RuRh$_{2}$In in Fm$\bar{3}$m, cubic / LDA / unit cell volume (Z = 4) 237.6 Å³
Sc2SbSe in R-3m / r²SCAN / unit cell volume (hexagonal axes, 12 atoms) 275.2 Å³
NaLiSiH$_{6}$ in F$\bar{4}$3m, cubic / r²SCAN / unit cell volume 339.5 Å³ / number of atoms in the cell 36
K$_{2}$YTe$_{3}$ in P2/m, monoclinic / r²SCAN / unit cell volume 461.5 Å³ / number of formula units Z 2